DFT results

- Sr(SCN)2 in C2/c, electrons: HSE06 with spin–orbit coupling thermoelectric power at room temperature and a carrier density of 1e+18 cm⁻³ -709 uV/K, thermoelectric power at room temperature and a carrier density of 1e+19 cm⁻³ -511 uV/K, thermoelectric power at room temperature and a carrier density of 1e+20 cm⁻³ -314 uV/K, thermoelectric power at room temperature and a carrier density of 1e+21 cm⁻³ -122 uV/K
- Fe3Al2Si3(001)/LaOS(111): r²SCAN+rVV10 W_sep 1.93 J/m2, shortest nearest-neighbor distance across the interface 1.74 angstrom, interfacial dipole energy 1.08 eV
- K2PaNpO6 in Fm-3m: DFT-r2SCAN K 3p electron count per atom (filled states) 6.0, occupied K 3p band center relative to the valence band maximum -13.72 eV, Pa 6d electron count per atom (filled states) 1.6, occupied Pa 6d band center relative to the valence band maximum -4.56 eV, Pa 5f electron count per atom (filled states) 1.5, occupied Pa 5f band center relative to the valence band maximum -3.43 eV
- LiBaCl3 in Pm-3m: DFT-r2SCAN electric field gradient (EFG) Vzz at lithium nuclei 0.00 ×10²¹ V/m², electric field gradient (EFG) Vzz at barium nuclei 0.00 ×10²¹ V/m², electric field gradient (EFG) Vzz at chlorine nuclei -2.33 ×10²¹ V/m², Cl quadrupolar asymmetry parameter ηQ 0.00, magnitude of e²qQ/h at the Cl site 4.60 MHz, maximum chlorine nuclear quadrupole resonance (NQR) frequency 2.30 MHz